First-principles data

Compound  Space group  System  Method  Remark  Result
LaPtSi3  I4mm, no. 107  -  DFT-r2SCAN  -  ρ × λ (worst axis) 41.4 ×10⁻¹⁶ Ω m²
C11H15ClN4O  P-1, no. 2  -  r2SCAN+rVV10 shifted to the HSE06 gap  -  refractive index at 589 nm for light polarized at 41° to b 1.54; n(589 nm) at 46° from c 1.81; n (λ = 589 nm, E at 34° to a) 2.02
rhombohedral KPrO2 (0001) on top of hexagonal MoTe2 (0001)  -  -  r2SCAN+rVV10 with HSE06 band edges  4f levels left out  valence band offset Ev(KPrO2) − Ev(MoTe2) 0.29 eV; conduction band offset Ec(KPrO2) − Ec(MoTe2) 4.11 eV
Y3ScO6  R-3, no. 148  -  DFT-r2SCAN  -  magnetization M 0.0 Bohr magnetons per atom
YGa6Al  P4/mmm, no. 123  -  DFT-r2SCAN  -  elastic modulus c11 75.5 GPa; elastic modulus c12 64.9 GPa; elastic modulus c13 57.4 GPa; elastic modulus c33 111 GPa; elastic modulus c44 39.0 GPa; elastic modulus c66 29.2 GPa
ScCrS3  R-3, no. 148  at T = 600 K  DFT-r2SCAN  -  median heat-carrier MFP 22 nm; median group velocity of heat-carrying phonons 3.3 km/s; κ-weighted median phonon relaxation time 5.4 ps
Zr2Nb3Cr  R-3m, no. 166  -  DFT-PBEsol  -  atomic volume 18 Å³/atom
Sr8SbAs5  I-4, no. 82  -  r2SCAN+rVV10  -  E_f -1.3 eV/atom
C19H16ClNO3  P2_1, no. 4  -  r2SCAN with spin–orbit coupling  -  spin splitting ΔEVB 2 meV; CB spin splitting 0.00 meV
HgCd3Te4  P-4m2, no. 115  -  r2SCAN and r2SCAN+rVV10  signs depend on the cell's orientation  ionic contribution to the clamped EO tensor element r51 1.93 pm/V; ionic contribution to the clamped EO tensor element r13 1.04 pm/V
Sc5Se2  C2/c  -  DFT-r2SCAN  -  elastic modulus c11 105 GPa; elastic modulus c12 36.9 GPa; elastic modulus c13 55.0 GPa; elastic modulus c22 103 GPa; elastic modulus c23 57.6 GPa; elastic modulus c33 131 GPa
AgGaSiSe4  I-4, no. 82  -  WC  -  hole eff. mass (directional harmonic avg.) 1.038 mₑ
Bi2TeS5  Cmcm, no. 63  -  HSE06 with spin–orbit coupling  -  undoped c-axis Seebeck coefficient at 300 K -613 μV K⁻¹; undoped c-axis Seebeck coefficient at 600 K -374 μV K⁻¹; undoped c-axis Seebeck coefficient at 900 K -248 μV K⁻¹
Bi2Pd2O7  Fd-3m, no. 227  -  DFT-r2SCAN  -  average Bader volume of Bi 16.6 Å³; average Bader volume of Pd 11.5 Å³; average Bader volume of O 12.0 Å³
VGa3Sb4  P-43m, no. 215  start: r²SCAN  G0W0@r2SCAN  -  fundamental gap from single-shot GW on top of r²SCAN 0.89 eV; spin-conserving Eg^dir (G0W0/r²SCAN) 1.00 eV; CBM spin splitting (G0W0, r²SCAN starting point) 0.00 eV; valence band edge spin splitting (G0W0 on r2SCAN) 0.00 eV
BaSr3Ca2Mo2O12  R3m  holes  HSE06 with spin–orbit coupling  -  Seebeck coefficient at 900 K and a carrier concentration of 1e+18 cm⁻³ 838 μV K⁻¹; Seebeck coefficient at 900 K and a carrier concentration of 1e+19 cm⁻³ 639 μV K⁻¹; Seebeck coefficient at 900 K and a carrier concentration of 1e+20 cm⁻³ 441 μV K⁻¹; Seebeck coefficient at 900 K and a carrier concentration of 1e+21 cm⁻³ 243 μV K⁻¹